Computed values

When vacancy-ordered double perovskite Cs2SnCl6 is calculated with PET-OMat-S (machine-learned potential), the unit cell volume is 1245 Å³ and the number of atoms in the cell is 36.

When LaAgInGa2 (Imm2) is calculated with MS0, the unit cell volume is 219.4 Å³ and the number of formula units Z is 2.

We ran DFT-r2SCAN on NbRu (P4/nmm) and found that its unit cell volume (Z = 2) is 64.04 Å³.

We ran r2SCAN+U+rVV10 on Co2Sb2O5 (Pnnm) and found that its unit cell volume is 518.8 Å³ and its number of atoms in the cell is 36.

When rock-salt ThN (Fm-3m) is calculated with r2SCAN+rVV10, the unit cell volume is 137.0 Å³ and the number of formula units Z is 4.

We ran DFT-r2SCAN on CsPr3Ru6Ir2Si6Sb2 (P-4m2) and found that its unit cell volume (20 atoms) is 402.6 Å³.

We ran PET-OMAD-S (machine-learned potential) on luzonite AlGa3As4 (P-43m) and found that its unit cell volume is 182.3 Å³ and its number of formula units Z is 1.

When Cr2Co5Ni (I4/mmm) is calculated with MEAM (force field) (remark: doubtful: it relaxed to a cell whose proportions differ from the given one's by over 8%), the unit cell volume is 177.6 Å³, the number of formula units Z is 2 and the volume per atom is 11.10 Å³.

We ran DFT-PBEsol on BaSrGa4O8 (P1) and found that its unit cell volume is 209.6 Å³ and its number of atoms in the cell is 14.

When TaNb2Ge6 (C222) is calculated with DFT-PBEsol, the unit cell volume (18 atoms) is 285.1 Å³.

When Cd3Zn2Te5 (I-4m2) is calculated with PET-MAD-S 1.6 (machine-learned potential), the unit cell volume (20 atoms) is 647.7 Å³.

When ZnPbO3 (R32) is calculated with r2SCAN+rVV10, the unit cell volume (hexagonal axes, Z = 6) is 366.1 Å³.

We ran DFT-HSE06 on Y5GaGe3 (Cm) and found that its unit cell volume is 432.3 Å³, its number of formula units Z is 2 and its volume per atom is 24.01 Å³.

We ran SevenNet-0 (machine-learned potential) on BaCa2Ta2O8 (R3m) and found that its unit cell volume (hexagonal axes, Z = 3) is 639.0 Å³ and its volume per atom is 16.38 Å³.

We ran DFT-PBE on Cu2NiSn (Pmmn) and found that its unit cell volume is 111.2 Å³ and its number of formula units Z is 2.

When Tl3Zn (Imm2) is calculated with PET-MAD-S 1.6 (machine-learned potential), the unit cell volume (8 atoms) is 218.1 Å³ and the volume per atom is 27.26 Å³.

We ran DFT-r2SCAN on Y2Ni2Ga (Immm) and found that its unit cell volume (Z = 2) is 183.6 Å³.

When AgSF6 (Fm-3m) is calculated with DFT-HSE06, the unit cell volume (Z = 4) is 579.1 Å³.

We ran r2SCANh on LaAgBi22Al8O48 (Pm) and found that its unit cell volume (80 atoms) is 1206 Å³.

When ScIn2AlN4 (Amm2) is calculated with PET-OMat-S (machine-learned potential), the unit cell volume is 228.2 Å³ and the number of formula units Z is 2.

We ran DFT-PBEsol on Ni12Zn3Ge (Im-3m) and found that its unit cell volume is 350.2 Å³ and its number of formula units Z is 2.

We ran r2SCAN+rVV10 on ZrNb2Te6 (C2/m) and found that its unit cell volume is 505.1 Å³ and its number of formula units Z is 2.

We ran DFT-r2SCAN on CdPt5P (P4/mmm) and found that its unit cell volume (7 atoms) is 109.9 Å³.

We ran DFT-PBE on wurtzite GaN (P63mc) and found that its unit cell volume is 47.17 Å³ and its number of atoms in the cell is 4.